Calculated properties

MnPtTeO6 (P-31c) / r2SCAN+U / magnetic moment per atom 0.00 Bohr magnetons per atom
InTaS2 (P63/mmc) / rev-vdW-DF2 / E_form -0.93 eV per atom
TiSnS4 (C2/m) / r2SCAN+rVV10 / N(EF) 0.044 per eV per atom
K2CdSi (Cmcm) / SCAN / calculated energy band gap 0.24 eV
CuMnHfS4 (Imma) / r2SCAN meta-GGA / phonon free energy at 50 K 37 meV/atom / phonon free energy at 100 K 33 meV/atom / phonon free energy at 200 K 17 meV/atom / phonon free energy at 298 K -10 meV/atom / phonon free energy at 600 K -135 meV/atom / phonon free energy at 1000 K -359 meV/atom
pyrochlore Gd2Ti2O7 / r2SCAN meta-GGA / frequency of the lowest-lying optic mode at the zone centre 9 cm⁻¹
Ag3InGa9 (C2/m) / r2SCAN meta-GGA / reflectance (λ = 450 nm) 84 % / reflectance (λ = 550 nm) 85 % / reflectance (λ = 633 nm) 85 % / reflectance (λ = 650 nm) 85 %
Hf2Fe12P7 (P-6) / r2SCAN meta-GGA / plasma frequency ωp 1.18 eV / √⟨v_F²⟩ 1.47 ×10⁵ m/s / product of resistivity and mean free path 67.4 ×10⁻¹⁶ Ω m² / lowest plasma frequency ωp 0.59 eV / plasma frequency along the direction where it is highest 1.87 eV / ρλ product along the best axis 28.3 ×10⁻¹⁶ Ω m²